DFT results

With DFT-HSE06, we obtain for monoclinic Cl3 Cu1 Rb1 in C2/c, no. 15 a maximum magnitude of the atomic-sphere moment μ(Cu) of 0.66 Bohr magnetons and a maximum magnitude of the atomic-sphere moment μ(Cl) of 0.13 Bohr magnetons. Calculations on monoclinic Fe1 La1 O6 Sn1 Zn1 in Pc, no. 7 with r2SCAN+U yield a formation enthalpy of -2.25 eV atom⁻¹.